First-principles data

When Al1 Ga1 O2 Ti4 (P6̄m2) is calculated with r2SCAN, the interband ε2 (3 eV) is 11 and the interband ε2 (5 eV) is 11.
We ran r2SCAN on Ba1 Ga2 Zn2 (I4/mmm) and found that its interband ε2 (3 eV) is 14 and its interband ε2 (5 eV) is 5.3.
We ran r2SCAN on Ga1 Rh1 Ru1 Sc1 (Pmmm) and found that its interband ε2 (0.5 eV) is 35, its interband ε2 (0.75 eV) is 31, its interband ε2 (1 eV) is 17, its interband ε2 (1.25 eV) is 16, its interband ε2 (1.5 eV) is 12 and its interband ε2 (2 eV) is 17.
When BaAg5In (I-4m2) is calculated with r2SCAN, the interband ε2 (3 eV) is 6.6 and the interband ε2 (5 eV) is 4.6.
We ran r2SCAN on Ni2 Np1 Si2 (I4/mmm) and found that its interband ε2 (0.5 eV) is 60, its interband ε2 (0.75 eV) is 44, its interband ε2 (1 eV) is 27, its interband ε2 (1.25 eV) is 17, its interband ε2 (1.5 eV) is 14 and its interband ε2 (2 eV) is 14.
We ran r2SCAN on Au4 Ca1 Ge2 (C2/m) and found that its interband ε2 (3 eV) is 11 and its interband ε2 (5 eV) is 6.2.
We ran r2SCAN on Ag1 Au4 Cu7 (C2/m) and found that its interband ε2 (3 eV) is 8.2 and its interband ε2 (5 eV) is 4.4.
When As1 B2 Hf2 Ru5 (P4/mbm) is calculated with r2SCAN, the interband ε2 (3 eV) is 22 and the interband ε2 (5 eV) is 13.
We ran r2SCAN on Bi1 O8 Pd6 (Fm3̄m) and found that its interband ε2 (3 eV) is 12 and its interband ε2 (5 eV) is 3.7.
We ran r2SCAN on Hf1 Zn1 Zr2 (P4/mmm) and found that its interband ε2 (3 eV) is 15 and its interband ε2 (5 eV) is 10.
When ScTaFe2 (P4/mmm) is calculated with r2SCAN, the interband ε2 (3 eV) is 24 and the interband ε2 (5 eV) is 15.
We ran r2SCAN on Ir2FeAl (P4/mmm) and found that its interband ε2 (3 eV) is 22 and its interband ε2 (5 eV) is 8.9.
We ran r2SCAN on Ir1 Pt4 Rh3 (I4/mmm) and found that its interband ε2 (3 eV) is 13 and its interband ε2 (5 eV) is 4.0.
We ran r²SCAN+rVV10 on La8 S1 Sn3 Te4 (R3̄m) and found that its interband ε2 (3 eV) is 7.6 and its interband ε2 (5 eV) is 8.1.
When Au8 Pd1 Y2 (Immm) is calculated with r2SCAN, the interband ε2 (3 eV) is 9.7 and the interband ε2 (5 eV) is 7.0.
When Si3 Sr2 Zn5 (P4mm) is calculated with r2SCAN, the interband ε2 (0.5 eV) is 18, the interband ε2 (0.75 eV) is 12, the interband ε2 (1 eV) is 19, the interband ε2 (1.25 eV) is 16, the interband ε2 (1.5 eV) is 18 and the interband ε2 (2 eV) is 19.
We ran r2SCAN on Au1 In1 Nd1 (P6̄2m) and found that its interband ε2 (3 eV) is 18 and its interband ε2 (5 eV) is 6.5.
When RuAl5 (P-62m) is calculated with r2SCAN, the interband ε2 (3 eV) is 32 and the interband ε2 (5 eV) is 13.
When Ca1 Ge3 Ni1 (Cmmm) is calculated with r2SCAN, the interband ε2 (3 eV) is 15 and the interband ε2 (5 eV) is 9.9.
When Au1 Pd3 Sn1 (Cmcm) is calculated with r2SCAN, the interband ε2 (0.5 eV) is 77, the interband ε2 (0.75 eV) is 40, the interband ε2 (1 eV) is 31, the interband ε2 (1.25 eV) is 25, the interband ε2 (1.5 eV) is 20 and the interband ε2 (2 eV) is 14.
We ran r2SCAN on Co1 Ir2 Ti1 (P4/mmm) and found that its interband ε2 (0.5 eV) is 85, its interband ε2 (0.75 eV) is 58, its interband ε2 (1 eV) is 40, its interband ε2 (1.25 eV) is 31, its interband ε2 (1.5 eV) is 32 and its interband ε2 (2 eV) is 29.
We ran r2SCAN on C2 Co2 La1 (I4/mmm) and found that its interband ε2 (0.5 eV) is 26, its interband ε2 (0.75 eV) is 29, its interband ε2 (1 eV) is 26, its interband ε2 (1.25 eV) is 19, its interband ε2 (1.5 eV) is 19 and its interband ε2 (2 eV) is 18.
We ran r2SCAN on WNi12Sn3 (P4/mmm) and found that its interband ε2 (3 eV) is 13 and its interband ε2 (5 eV) is 9.0.
When Co1 Ge1 Nb4 (P4/mcc) is calculated with r2SCAN, the interband ε2 (3 eV) is 21 and the interband ε2 (5 eV) is 12.